1. Fm-3m NaBr(100) on Pnma AlO2H(100): r2SCAN+rVV10 W_sep 0.296 J/m², minimum interfacial distance 2.24 Å, interfacial dipole energy 0.337 eV
2. RbK2Cu2Cl6 in C2/m, monoclinic: r2SCAN+U+rVV10 volume 28.8 A^3/atom
3. CsRbMgFeH6 in P3m1, trigonal: HSE06+BSE photon energy of the first optically allowed exciton resonance 2.919 eV
4. Bi2S6O21 in P-1, triclinic, vacant O site, site 2i at 0.23 0.7 0.03: r2SCAN with HSE06 band edges (remark: further charges may be stable) number of unpaired spins in charge state +2 0.00, number of unpaired spins in charge state 0 0.00, number of unpaired spins in charge state -1 1, number of unpaired spins in charge state -2 0.00
5. Cs2NiP2S6 in P21/c, at 300 K: r2SCAN+rVV10 lattice thermal conductivity κL of an individual 100 nm crystallite along the a axis 1.6 W m⁻¹ K⁻¹, b-axis lattice thermal conductivity of a single 100 nm grain 0.51 W m⁻¹ K⁻¹, single-grain lattice thermal conductivity κl (c axis, 100 nm grain) 0.86 W m⁻¹ K⁻¹
6. KNaMgGeO4 in I-4: DFT-HSE06 calculated E_gap 5.32 eV
7. TlNiS in P21/c, monoclinic: r2SCAN+rVV10 electronic density of states N(EF) with SO coupling 0.06 per eV per atom
8. BiSb3O9 in P21/m: DFT-r2SCAN dE_g/dP 54.4 meV/GPa, calculated slope of Eg versus the natural logarithm of volume -7.60 eV, calculated V(∂Eg^dir/∂V) -7.99 eV, B 140 GPa
9. Ti2SnSe6 in P-3m1, trigonal: rVV10 compression modulus 37 GPa
10. Ba2SrMoO6 in I4/m, electrons: r2SCAN with spin–orbit coupling 600 K Seebeck coefficient when doped to 1e+18 carriers per cubic centimeter -672 μV/K, 600 K Seebeck coefficient when doped to 1e+19 carriers per cubic centimeter -474 μV/K, 600 K Seebeck coefficient when doped to 1e+20 carriers per cubic centimeter -281 μV/K, 600 K Seebeck coefficient when doped to 1e+21 carriers per cubic centimeter -118 μV/K
11. Ti6O(10-10) on LuPd(110): r2SCAN+rVV10 W_sep 2.65 J/m², minimum interfacial distance 2.48 Å, Φ(Ti6O) − Φ(LuPd) -0.24 eV
12. SrMg3Ag2 in C2/m: DFT-r2SCAN ρλ along the worst axis 24.7 ×10⁻¹⁶ Ω m²